Simulation summary

zircon-type lutetium(III) phosphate in I4₁/amd
functional: LDA
cell volume V: 265.2 Å³
number of formula units Z: 4

Al₃ScO₆ in R3̄
functional: LDA
cell volume V (hexagonal axes): 568.2 Å³
number of atoms in the cell: 60
volume per atom: 9.469 Å³